bulk 2H-tungsten diselenide, Ni(i) diffusion, neutral
functional: RPA+ on r2SCAN's orbitals
remark: this method missed its lab check
migration barrier (within the (0 0 1) plane): 1.11 eV

potassium gadolinium telluride (KGdTe2) (space group R-3m)
functional: r2SCAN+rVV10
rms displacement at 298 K (K, c): 0.130 Å
rms displacement at 298 K (K, perpendicular to c): 0.143 Å
rms displacement at 298 K (Gd, c): 0.116 Å
rms displacement at 298 K (Gd, perpendicular to c): 0.098 Å
rms displacement at 298 K (Te, c): 0.109 Å
rms displacement at 298 K (Te, perpendicular to c): 0.105 Å

intermetallic SrIn3Ga2 (space group Immm)
functional: r²SCAN
permittivity at 633 nm (ε1): -6.6
permittivity at 633 nm (ε2): 30

amorphous Ge34As26Se40
functional: r2SCAN+rVV10
remark: a learned potential made the glass
harmonic heat capacity (500 K): 0.323 J/(g K)
harmonic heat capacity (600 K): 0.325 J/(g K)

Ba7S5Sb (space group Cmcm)
functional: r2SCAN+rVV10
electrons per atom (filled shells, S 3p): 5.5
band centre from the Fermi level (filled shells, S 3p): -3.50 eV

HfZrO4 (space group P2/c)
functional: DD-r2SCANH with spin-orbit coupling
excess of the least direct gap over the band gap by DD-r2SCANH: 0.01 eV

GePo (space group R3m)
functional: r2SCAN+rVV10
volume: 29.4 Å³ per atom

Cl4O2Rb2U (space group C2/m)
functional: HSE06
theoretical band gap: 4.05 eV

La4SbSe2Si (space group P2/m)
functional: r2SCAN+rVV10
permittivity at 633 nm (ε1): 6.0
permittivity at 633 nm (ε2): 6.5

zirconium nickel phosphide (Zr4NiP) (space group P4/mcc)
functional: LDA
density of states within about 0.4 eV of the Fermi level: 0.962 states/eV per atom

C4H16Cl2CuN4O8 (space group P-1)
functional: r2SCAN+U+rVV10
nearest neighbours (N–H): 1.02 Å
nearest neighbours (H–C): 1.09 Å
nearest neighbours (O–Cl): 1.44 Å
nearest neighbours (N–Cu): 2.01 Å

intermetallic CaLa2Sc2In5 (space group P4/mbm)
functional: r²SCAN
states at the Fermi level per eV per atom of its element (Ca 3d): 0.33
states at the Fermi level per eV per atom of its element (La 5d): 0.74
states at the Fermi level per eV per atom of its element (La 4f): 0.16
states at the Fermi level per eV per atom of its element (Sc 3d): 0.98
states at the Fermi level per eV per atom of its element (In 5s): 0.049
states at the Fermi level per eV per atom of its element (In 5p): 0.44

ordered Ge0.3125Si0.6875 (space group Cm), (112) face, Ge2Si6 termination above Ge3Si5, from the bulk band edges
functional: HSE06
surface ionization energy: 5.25 eV

Ag3BO3 (silver orthoborate) (space group R-3c), O monovacancy, in equilibrium with the competing phases the host would decompose into
functional: r2SCAN with HSE06 band edges
remark: further charges may be stable
formation energy with Fermi level in mid gap: 3.21 eV

intermetallic Ti2WRh9 (space group R3m), isolated Cu solute atom
functional: r²SCAN
heat of solution of Cu: 0.25 eV
heat of solution of Cu at saturation: 0.25 eV
change of volume by one atom of Cu: -1.4 Å³
excess of the heat at saturation over that from the element: 0.00 eV

CuGeInSe4 (space group I-4), H interstitial
functional: r2SCAN+rVV10 with HSE06 band edges
transition level above valence band (+1/-1): 1.17 eV
transition level below conduction band (+1/-1): 0.56 eV